magnesium indium chloride (MgInCl3) [Pm-3m] / TPSS / unit cell volume: 123.3 Å³ / number of formula units Z: 1 / volume per atom: 24.67 Å³
RhIr2 intermetallic [I4/mmm] / r2SCAN / unit cell volume: 84.27 Å³ / number of formula units Z: 2
Au2Cu2InSn intermetallic [I4mm] / vdW-DF2 / conventional cell volume: 256.1 Å³ / number of atoms in the cell: 12
Tl4SeI2 [Pbam] / r²SCAN+rVV10 / cell volume (14 atoms): 530.2 Å³ / volume per atom: 37.87 Å³
yttrium iridium gallium silicide (YIr2GaSi) [P4/nmm] / r2SCAN / cell volume: 171.0 Å³ / number of atoms in the cell: 10
Ga4P3N [P-43m] / PBE / volume of the conventional unit cell (8 atoms): 146.4 Å³ / volume per atom: 18.30 Å³
Cu2Ga5O2N [C2/m] / r2SCAN / volume of the unit cell (Z = 8): 1009 Å³
germanium diselenide [Fdd2] / PBEsol / cell volume V: 2078 Å³ / number of atoms in the cell: 72
GaAl4P5 [Imm2] / r²SCAN+D4 / unit-cell volume: 406.2 Å³ / number of atoms in the cell: 20
titanium manganese selenide (Ti4MnSe8) [C2/m] / PBEsol / unit cell volume: 506.6 Å³ / number of formula units Z: 2
FeV4O12 [P1] / r²SCAN+U / unit-cell volume: 236.5 Å³ / number of formula units Z: 1
ilmenite-type MgSnO3 [R-3] / MACE-MPA-0 (machine-learned potential) / unit cell volume (hexagonal axes, 30 atoms): 351.0 Å³ / volume per atom: 11.70 Å³
bct indium / rev-vdW-DF2 / unit cell volume: 53.65 Å³ / number of atoms in the cell: 2
Li2Ca2AsSb [P4mm] / PET-OMat-S (machine-learned potential) / unit cell volume: 182.6 Å³ / number of formula units Z: 1
La2ScZn intermetallic [P4mm] / PET-OMat-S (machine-learned potential) / cell volume V (Z = 1): 110.7 Å³ / volume per atom: 27.67 Å³
TaCuIrCo intermetallic [Pmmm] / PBE / unit-cell volume: 54.23 Å³ / number of atoms in the cell: 4